Calculated properties

With PET-OMAD-S+D3(BJ) (machine-learned potential), we obtain for WSTe (Cm, No. 8) a unit cell volume of 365.0 Å³ and a number of formula units Z of 6.

Calculations on Pd8Cu (I4/mmm) with MACE-MPA-0 (machine-learned potential) yield a unit-cell volume (18 atoms) of 272.8 Å³.

Calculations on PdSeO₃ (C2/m, No. 12) with optB88-vdW yield a unit cell volume of 302.1 Å³ and a number of atoms in the cell of 20.

Calculations on KBaHgBi (F4̄3m, No. 216) with TPSS yield a cell volume V (Z = 4) of 597.9 Å³ and a volume per atom of 37.37 Å³.

Calculations on VMnFeGa (P4̄3m, No. 215) with MACE-MPA-0 (machine-learned potential) yield a conventional cell volume (16 atoms) of 195.5 Å³.

With PBEsol, we obtain for MgZn₄S₄Te (R3m, No. 160) a conventional cell volume (hexagonal axes) of 645.6 Å³, a number of formula units Z of 3 and a volume per atom of 21.52 Å³.

With r²SCAN+rVV10, we obtain for Cs₄ZnTe₅ (C2/c, No. 15) a unit cell volume (Z = 4) of 1685 Å³.

Calculations on FeNi₆ (R3̄, No. 148) with MACE-MPA-0 (machine-learned potential) yield a volume of the unit cell (hexagonal axes, Z = 3) of 232.2 Å³ and a volume per atom of 11.06 Å³.